First-principles data

Task: estimate the PBE+D3(BJ) result for Sc2Bi2As3Cl3 (space group C2/m).
Answer: unit-cell volume (Z = 2) 527.9 Å³

Task: estimate the PBE result for orthorhombic CoCu3 intermetallic (space group Pmmm).
Answer: unit-cell volume 46.67 Å³ and number of atoms in the cell 4

Q: What does vdW-DF2 give for cubic lead oxide PbO (space group Fm-3m)?
A: The unit cell volume is 159.2 Å³, the number of formula units Z is 4 and the volume per atom is 19.90 Å³.

Task: estimate the PBE result for rhombohedral cesium thallium barium iodide CsTlBa2I6 (space group R3).
Answer: unit cell volume (hexagonal axes, Z = 3) 1699 Å³

Q: What does r2SCAN give for orthorhombic ytterbium nickel silicide YbNi5Si3 (space group Pnma)?
A: The unit-cell volume is 456.1 Å³ and the number of formula units Z is 4.

Q: What does PET-OMat-S (machine-learned potential) give for tetragonal Li2 N2 Si1 (space group I4/mmm)?
A: The unit cell volume is 141.4 Å³ and the number of formula units Z is 2.

Task: estimate the r2SCAN result for La2NBrCl2 (space group C2/m).
Answer: unit-cell volume (Z = 4) 611.3 Å³ and volume per atom 25.47 Å³

Task: estimate the PBE result for trigonal Hg1 S1 Se1 Zn1 (space group P3m1).
Answer: unit cell volume 101.0 Å³ and number of formula units Z 1